Simulation summary

Formula  Symmetry  Functional  Result
monoclinic C14H8S2  P21/c, monoclinic  r²SCAN+D3(BJ)  unit-cell volume 517.1 Å³; number of formula units Z 2
La2NiPd  P4/mmm  DFT (LDA)  unit-cell volume 86.14 Å³; number of formula units Z 1
orthorhombic Ti3WGe8  Amm2, orthorhombic  DFT-r2SCAN  unit-cell volume 389.5 Å³; number of formula units Z 2
orthorhombic Ru2CoNiAl4  Cmmm, orthorhombic  MACE-MPA-0 (machine-learned potential)  unit-cell volume (Z = 2) 204.8 Å³; volume per atom 12.80 Å³
NH4Ge3O4(BO4)  P-1  DFT-r2SCAN  unit-cell volume 362.1 Å³; number of formula units Z 2
trigonal SnPbSi2Te6  P312, trigonal  rVV10  unit-cell volume (Z = 1) 331.8 Å³
tetragonal Pt3Si2  I4/mmm, tetragonal  DFT-r2SCAN  unit-cell volume 144.5 Å³; number of formula units Z 2; volume per atom 14.45 Å³
tetragonal WPt12Ga3  P4/mmm, tetragonal  DFT-r2SCAN  unit-cell volume (16 atoms) 241.1 Å³